According to DFT-r2SCAN, NbVO4 (Cmmm) has a cell volume V (Z = 2) of 132.4 Å³ and a volume per atom of 11.03 Å³.

According to DFT-r2SCAN, CsTlCO3 (P3m1) has a conventional cell volume of 127.7 Å³ and a number of atoms in the cell of 6.

According to DFT (LDA), thortveitite-type Sc2Ge2O7 (C2/m) has a unit-cell volume of 267.7 Å³ and a number of formula units Z of 2.

At the GFN1-xTB (tight binding) level, zinc-blende GaAs (F-43m) shows a cell volume V of 192.6 Å³ and a number of atoms in the cell of 8.